{"compound": "Pb", "space_group": "Fm-3m", "method": "HSE06", "T_D [K]": 115, "experimental value": "Debye temperature 86 K (bulk metal)"}